Computed values

crystal, space group, functional, result, expt.
trigonal SnNb3S6, "P-3m1, No. 164", r²SCAN, ρ_calc 4.70 g cm⁻³; energy relative to competing phases 75 meV/atom; cohesive energy (E_coh) 5.13 eV per atom; total DOS at the Fermi energy 0.54 per eV per atom, "SnNb3S6 (hexagonal, Sn-intercalated NbS2): density = 4.707 g/cm³ (calculated from X-ray cell)"
orthorhombic KAuO2, "Pmmm, No. 47", r²SCAN, ρ_calc 7.01 g cm⁻³; energy relative to competing phases -115 meV/atom; cohesive energy (E_coh) 3.40 eV per atom, density = 7.06 g/cm³ (X-ray powder diffraction)
orthorhombic PbICl, "Pnma, No. 62", r²SCAN+rVV10, ρ_calc 6.79 g cm⁻³; energy relative to competing phases -6 meV/atom; cohesive energy (E_coh) 3.06 eV per atom, -
rock-salt SrSe, Fm-3m, GGA-PBEsol, ρ_calc 4.629 g cm⁻³; average nearest-neighbor distance ⟨dNN⟩ 3.103 Å; unit-cell edge length a 6.206 Å; average distance from the Se site to its 6 nearest neighbors 3.103 Å, "density = 4.54 g/cm³, a = 6.23 Å (cF8)"